| compound | space group | theory | elastic modulus c44 [GPa] | elastic modulus c55 [GPa] | elastic modulus c66 [GPa] |
|---|---|---|---|---|---|
| Sr6PdPt | No. 38 | r2SCAN+rVV10 | 13.8 | 8.0 | 14.8 |